CrPd<sub>12</sub> (Im-3) by r2SCAN-L (remark: not the ground state) => magnetic moment 1.23 μB per formula unit